Compound; Symmetry; Method; Result; observed
rhombohedral AlF3; -; PET-MAD-S 1.6+D3(BJ) (machine-learned potential); "wavenumber of the lowest-lying optical phonon at the Brillouin zone centre (negative if imaginary) 138.4 cm⁻¹; orientation-averaged phonon thermal conductivity at 300 K 20.41 W m-1 K-1; κL (⊥ c, 300 K) 17.48 W m-1 K-1; c-axis lattice thermal conductivity at 300 K 26.25 W m-1 K-1; Tr(κL)/3 at 300 K with zero isotopic mass variance 20.41 W m-1 K-1"; AlF3 (phase not stated): thermal conductivity = 0.31 W/(m K) (cross-plane, 0.194-0.544 um film on sapphire)
rhombohedral BaSnS2; No. 166; DFT (PBE); wavenumber of the lowest-lying optical phonon at the Brillouin zone centre (negative if imaginary) 37.83 cm⁻¹; -
trigonal WAl2NbCo8; No. 156; PET-OMat-S (machine-learned potential); wavenumber of the lowest-lying optical phonon at the Brillouin zone centre (negative if imaginary) -49.82 cm⁻¹; -
tetragonal BAl2P2As; No. 119; SCAN; wavenumber of the lowest-lying optical phonon at the Brillouin zone centre (negative if imaginary) 65.29 cm⁻¹; -
tetragonal Hg3STe2; No. 119; DFT (PBEsol); wavenumber of the lowest-lying optical phonon at the Brillouin zone centre (negative if imaginary) 15.21 cm⁻¹; -
In2AlPAs2; I-4m2; SevenNet-0 (machine-learned potential); wavenumber of the lowest-lying optical phonon at the Brillouin zone centre (negative if imaginary) 68.09 cm⁻¹; -
TiSnC2; P-4m2; DFT (PBEsol); "wavenumber of the lowest-lying optical phonon at the Brillouin zone centre (negative if imaginary) 162.6 cm⁻¹; orientation-averaged phonon thermal conductivity at 300 K 63.79 W m-1 K-1; κL (⊥ c, 300 K) 76.66 W m-1 K-1; Tr(κL)/3 at 300 K with zero isotopic mass variance 76.99 W m-1 K-1"; -
alpha-Ti; No. 194; PET-OMAD-S (machine-learned potential); wavenumber of the lowest-lying optical phonon at the Brillouin zone centre (negative if imaginary) 135.9 cm⁻¹; -